DFT results

* D03 TaW₃: DFT-r2SCAN volume 16.3 Å³/atom
* Rb₂PbNpBr₈ in P2/m: r2SCAN+U volume 41.5 Å³/atom